DFT results

crystal, space group, theory, result
fluorite-type strontium dichloride, -, r2SCAN+rVV10, mean phonon frequency (Sr) 108 cm-1; mean phonon frequency (Cl) 155 cm-1
tetragonal Zr2Pd2GaSb, "I-42d, no. 122", DFT-r2SCAN, vibrational free energy (50 K) 29 meV/atom; vibrational free energy (100 K) 25 meV/atom; vibrational free energy (200 K) 6 meV/atom; vibrational free energy (298 K) -24 meV/atom; vibrational free energy (600 K) -160 meV/atom; vibrational free energy (1000 K) -399 meV/atom
rhombohedral Li4Sc3GaS8, "R-3m, no. 166", DFT-r2SCAN, electron density of states mass 0.47 m_e; effective density of conduction states at 300 K 8.1e+18 per cm³; distance to the next conduction band 0.94 eV; hole mass 0.76 m_e; hole density of states mass 2.2 m_e; effective density of valence states at 300 K 8.3e+19 per cm³
rhombohedral Sr2PdPtO6, "R-3, no. 148", DFT-r2SCAN, mean on site force constant (Sr) 129 N/m; mean on site force constant (Pd) 400 N/m; mean on site force constant (Pt) 499 N/m; mean on site force constant (O) 167 N/m